crystal & space group & method & result \\
\hline
hexagonal LuPtP & P$\bar{6}$m2 & PET-MAD-S 1.6 (machine-learned potential) & unit cell volume (3 atoms) 53.64 Å³ \\
cubic Ti$_{2}$Rh$_{6}$H & Fm$\bar{3}$m & r²SCAN & unit cell volume 455.0 Å³; number of formula units Z 4 \\
tetragonal Hf$_{2}$Sn & I4/mmm & N12 & unit cell volume 126.3 Å³; number of atoms in the cell 6 \\
C2O2N2Br2 & P212121 & r2SCAN+rVV10 & unit cell volume 574.4 Å³; number of atoms in the cell 32 \\
orthorhombic LaNiAu$_{2}$ & Cmcm & GGA-PBEsol & unit cell volume 305.2 Å³; number of atoms in the cell 16 \\
orthorhombic Na$_{2}$UO$_{4}$ & Cmmm & r²SCAN & unit cell volume (14 atoms) 226.1 Å³ \\
orthorhombic Ir$_{3}$CuZn$_{4}$ & Fmmm & SevenNet-0 (machine-learned potential) & unit cell volume 444.3 Å³; number of atoms in the cell 32 \\
antifluorite Na$_{2}$Se & - & PET-MAD-S 1.6+D3(BJ) (machine-learned potential) & unit cell volume (12 atoms) 301.6 Å³; volume per atom 25.13 Å³ \\